Within r2SCAN0, the mercury gallium tin arsenide HgGa$_{2}$SnAs$_{4}$ (I$\bar{4}$2m) is found to have a calculated E$_{gap}$ of 0.89 eV.
C$_{13}$H$_{11}$Cl$_{2}$N$_{2}$Sb (P2$_{1}$/m) was studied in r2SCAN+rVV10 shifted to the HSE06 gap, where its refractive index in the long-wavelength limit equals 1.97, its optical permittivity ε$_{opt}$ equals 3.87, its refractive index at 589 nm equals 2.07, its long-wavelength birefringence equals 0.551, its refractive-index anisotropy at 589 nm equals 0.663 and its Abbe number (ν$_{d}$) equals 11.
Within r2SCAN+rVV10, Cs2RbAgCl5 (Cmc21) is found to have an avg. Bader vol. (Cs) of 37.3 Å^3, an avg. Bader vol. (Rb) of 28.8 Å^3, an avg. Bader vol. (Ag) of 16.4 Å^3 and an avg. Bader vol. (Cl) of 32.7 Å^3.
CsCl-type InYb was studied in DFT-r2SCAN, where its highest lattice vibrational frequency equals 125 1/cm, its arithmetic mean of the phonon frequencies equals 81 1/cm, its Debye temperature θ$_{D}$ from the average phonon frequency equals 156 K, its largest gap in the phonon spectrum equals 0 1/cm, its zero-point energy (ZPE) equals 15.1 meV per atom and its mass-specific isochoric heat capacity at 298 K equals 0.171 J/g·K.